DFT results

Formula; Symmetry; Functional; Result
C14 Laves phase NbFe₂; -; PET-OMATPES (a learned potential that was trained on r2SCAN), at its own relaxed structure and not DFT's; "conventional cell volume 163.8 Å³; number of formula units Z 4; volume per atom 13.65 Å³"
BaNi(O₂)₂; Immm; r2SCAN+U+rVV10; "conventional cell volume 191.0 Å³; number of atoms in the cell 12"
Cd₂WNbN₄; P6̄m2; PET-OMat-S (machine-learned potential); conventional cell volume (Z = 1) 94.88 Å³
Ti₂WAl₉; Fmmm; PET-OMAD-S (machine-learned potential); "conventional cell volume 729.3 Å³; number of atoms in the cell 48; volume per atom 15.19 Å³"
CaTi₂O₄; Cmcm; SevenNet-l3i5 (machine-learned potential); "conventional cell volume 306.6 Å³; number of formula units Z 4; volume per atom 10.95 Å³"
CsGaBr₃; C2/m; PET-OMat-S (machine-learned potential); conventional cell volume (Z = 4) 865.9 Å³
AgTa₃O₈; Ibam; r2SCAN meta-GGA; conventional cell volume (48 atoms) 533.3 Å³
RbZn₄SbP₂; R3̄m; r2SCAN meta-GGA; "conventional cell volume (hexagonal axes) 546.2 Å³; number of atoms in the cell 24"
Ba₂TiSnO₆; P4/mmm; CHGNet 0.3.0 (machine-learned potential); "conventional cell volume 139.3 Å³; number of formula units Z 1; volume per atom 13.93 Å³"
half-Heusler LiCdAs; F-43m; rev-vdW-DF2; "conventional cell volume (12 atoms) 256.0 Å³; volume per atom 21.33 Å³"
NaCr₃Se₅; Cm; GGA-PBE; "conventional cell volume 380.3 Å³; number of atoms in the cell 18; volume per atom 21.13 Å³"
Sc₇AlN₈; I4/mmm; GGA-PBEsol; "conventional cell volume 347.2 Å³; number of formula units Z 2; volume per atom 10.85 Å³"
InAl₄N₄As; I4̄; PET-MAD-S 1.6 (machine-learned potential); "conventional cell volume (20 atoms) 265.2 Å³; volume per atom 13.26 Å³"
MnRh₃Sb₄; P6₃/mmc; r2SCAN+rVV10; "conventional cell volume 316.5 Å³; number of atoms in the cell 16; volume per atom 19.78 Å³"
SiGe₃; P4̄m2; GGA-PBEsol; "conventional cell volume (4 atoms) 87.96 Å³; volume per atom 21.99 Å³"
Ni₄Be₃Ge; P4/mmm; GGA-PBEsol; "conventional cell volume 76.48 Å³; number of atoms in the cell 8"
Y₅ScN₆; C2/m; PET-OMat-S+D3(BJ) (machine-learned potential); conventional cell volume (Z = 2) 333.0 Å³
Ba₃MgAg₂; P4/mmm; GGA-PBEsol; "conventional cell volume 205.6 Å³; number of formula units Z 1"
GaRuCl7; P-1; r2SCAN+rVV10; conventional cell volume (Z = 2) 432.9 Å³
Ba2ZnMoO6; Fm-3m; DFT-LDA; "conventional cell volume 508.0 Å³; number of formula units Z 4"
natrite (sodium carbonate); -; r2SCAN+rVV10; conventional cell volume (24 atoms) 264.2 Å³
La2Ir; Pnma; r2SCAN meta-GGA; conventional cell volume (Z = 4) 339.8 Å³
sphalerite (zinc sulfide); -; GGA-PBEsol; conventional cell volume (8 atoms) 153.3 Å³
Sm-type lithium; -; DFT-LDA; "conventional cell volume (hexagonal axes) 169.1 Å³; number of atoms in the cell 9; volume per atom 18.79 Å³"